First-principles data

Q: What does r2SCANh give for Bi7In8GaO24 [P1]?
A: The total spin moment is 0.00 μB per formula unit.

Q: What does r2SCAN+D3 give for orthorhombic BiIBrCl [Pnma, #62]?
A: The total magnetic moment is 0.00 μB/formula unit.

Q: What does r²SCAN give for monoclinic EuBe2Si2O7 [C2, #5] (remark: the magnetic order is undecided)?
A: The magnetic moment is 7.00 μB/formula unit.

Task: estimate the r²SCAN result for cubic TaV3Ru4 [Im-3m, #229].
Answer: magnetic moment 3.27 μB/formula unit